compound	symmetry	theory	largest static nonlinear optical coefficient d for parallel polarisations [pm/V]	static Kurtz–Perry effective NLO coefficient d_KP [pm/V]
Pb4SiS6	Cc, No. 9	r2SCAN, static, by perturbation theory	23.39	16.18